[r2SCAN] SrZnF6 (P-1, #2): K/μ = 1.67, longitudinal acoustic velocity = 3.84 km/s, shear-wave speed c_s = 2.21 km/s, mean sound velocity v_m = 2.46 km/s, Debye temperature θ_D = 311 K, κ_min = 0.83 W/m-K
[r2SCAN] Ti6BBi2 (P-62m, #189) (remark: metallic, and in good metals electrons carry most of the heat): K/μ = 1.72, longitudinal acoustic velocity = 5.25 km/s, shear-wave speed c_s = 3.00 km/s, mean sound velocity v_m = 3.34 km/s, Debye temperature θ_D = 383 K, κ_min = 0.93 W/m-K
[r2SCAN] Zr5PdIn4 (P4/mmm, #123) (remark: metallic, and in good metals electrons carry most of the heat): K/μ = 2.10, longitudinal acoustic velocity = 4.65 km/s, shear-wave speed c_s = 2.51 km/s, mean sound velocity v_m = 2.80 km/s, Debye temperature θ_D = 301 K, κ_min = 0.70 W/m-K
[r2SCAN] Fe4PdPt3 (Pmmm) (remark: metallic, and in good metals electrons carry most of the heat): K/μ = 2.48, longitudinal acoustic velocity = 4.82 km/s, shear-wave speed c_s = 2.47 km/s, mean sound velocity v_m = 2.77 km/s, Debye temperature θ_D = 343 K, κ_min = 0.94 W/m-K
[r²SCAN+rVV10] C14H8Br2 (P21, #4): K/μ = 2.29, longitudinal acoustic velocity = 3.09 km/s, shear-wave speed c_s = 1.62 km/s, mean sound velocity v_m = 1.82 km/s, Debye temperature θ_D = 242 K, κ_min = 0.71 W/m-K
[r²SCAN+U+rVV10] MnSb2F12 (P-1, #2): K/μ = 1.54, longitudinal acoustic velocity = 3.01 km/s, shear-wave speed c_s = 1.77 km/s, mean sound velocity v_m = 1.96 km/s, Debye temperature θ_D = 247 K, κ_min = 0.65 W/m-K
[r²SCAN+U] Ba3Fe2TiO9 (P-3m1, #164): K/μ = 1.86, longitudinal acoustic velocity = 6.24 km/s, shear-wave speed c_s = 3.49 km/s, mean sound velocity v_m = 3.89 km/s, Debye temperature θ_D = 492 K, κ_min = 1.3 W/m-K
[r2SCAN] TbFeGe2 (P21/m, #11) (remark: metallic, and in good metals electrons carry most of the heat): K/μ = 2.21, longitudinal acoustic velocity = 4.31 km/s, shear-wave speed c_s = 2.29 km/s, mean sound velocity v_m = 2.56 km/s, Debye temperature θ_D = 289 K, κ_min = 0.71 W/m-K
[r2SCAN] YSc2 (C2/m, #12) (remark: metallic, and in good metals electrons carry most of the heat): K/μ = 1.64, longitudinal acoustic velocity = 4.98 km/s, shear-wave speed c_s = 2.89 km/s, mean sound velocity v_m = 3.21 km/s, Debye temperature θ_D = 315 K, κ_min = 0.65 W/m-K
[r2SCAN] Ta4Co4Si7 (I4/mmm) (remark: metallic, and in good metals electrons carry most of the heat): K/μ = 1.68, longitudinal acoustic velocity = 6.51 km/s, shear-wave speed c_s = 3.75 km/s, mean sound velocity v_m = 4.17 km/s, Debye temperature θ_D = 531 K, κ_min = 1.4 W/m-K
[r2SCAN] La2AgGa3 (P3m1, #156) (remark: metallic, and in good metals electrons carry most of the heat): K/μ = 1.86, longitudinal acoustic velocity = 4.06 km/s, shear-wave speed c_s = 2.27 km/s, mean sound velocity v_m = 2.53 km/s, Debye temperature θ_D = 261 K, κ_min = 0.57 W/m-K
[r2SCAN] CaMn6P4 (P-6m2, #187) (remark: metallic, and in good metals electrons carry most of the heat): K/μ = 1.00, longitudinal acoustic velocity = 5.44 km/s, shear-wave speed c_s = 3.56 km/s, mean sound velocity v_m = 3.90 km/s, Debye temperature θ_D = 475 K, κ_min = 1.2 W/m-K
[r2SCAN] CaIr2Sn2 (P4/nmm, #129) (remark: metallic, and in good metals electrons carry most of the heat): K/μ = 4.27, longitudinal acoustic velocity = 3.94 km/s, shear-wave speed c_s = 1.67 km/s, mean sound velocity v_m = 1.88 km/s, Debye temperature θ_D = 202 K, κ_min = 0.52 W/m-K
[r2SCAN] Nb3Ru4Zn (P4/mmm, #123) (remark: metallic, and in good metals electrons carry most of the heat): K/μ = 2.48, longitudinal acoustic velocity = 6.06 km/s, shear-wave speed c_s = 3.10 km/s, mean sound velocity v_m = 3.47 km/s, Debye temperature θ_D = 418 K, κ_min = 1.1 W/m-K
[r2SCAN] Zr2CN (C2/c) (remark: metallic, and in good metals electrons carry most of the heat): K/μ = 1.35, longitudinal acoustic velocity = 8.44 km/s, shear-wave speed c_s = 5.15 km/s, mean sound velocity v_m = 5.69 km/s, Debye temperature θ_D = 728 K, κ_min = 1.9 W/m-K
[r2SCAN] Sc3Ni2PdSn3 (P-62m, #189) (remark: metallic, and in good metals electrons carry most of the heat): K/μ = 2.04, longitudinal acoustic velocity = 5.11 km/s, shear-wave speed c_s = 2.78 km/s, mean sound velocity v_m = 3.10 km/s, Debye temperature θ_D = 350 K, κ_min = 0.85 W/m-K